DFT results

Sc$_{5}$O$_{7}$ in C2/m, no. 12 was studied in DFT (r2SCAN), where its conventional cell volume (24 atoms) equals 262.3 Å³.
Within hybrid DFT (HSE06), ScCuAl2 in P4/mmm is found to have a conventional cell volume of 65.84 Å³, a number of formula units Z of 1 and a volume per atom of 16.46 Å³.
LaCo$_{2}$As$_{2}$ in I4/mmm, no. 139 was studied in DFT (PBEsol), where its conventional cell volume equals 166.0 Å³ and its number of formula units Z equals 2.
Within r²SCAN+rVV10, CsRb(SH)(SeH) in Pm, no. 6 is found to have a conventional cell volume (Z = 1) of 175.6 Å³.
Within r²SCAN+U, MgFeMo$_{2}$O$_{8}$ in P2, no. 3 is found to have a conventional cell volume (12 atoms) of 132.2 Å³ and a volume per atom of 11.02 Å³.
BaMgVF$_{6}$ in P2$_{1}$, no. 4 was studied in r²SCAN+U, where its conventional cell volume equals 248.0 Å³, its number of formula units Z equals 2 and its volume per atom equals 13.78 Å³.
Within r²SCAN+D3(BJ), TiNbGa$_{2}$ in P4/mmm, no. 123 is found to have a conventional cell volume of 62.18 Å³, a number of formula units Z of 1 and a volume per atom of 15.55 Å³.
Within DFT (r2SCAN), Sr$_{13}$Ti$_{12}$GeO$_{39}$ in R$\bar{3}$, no. 148 is found to have a conventional cell volume (hexagonal axes, Z = 3) of 2311 Å³.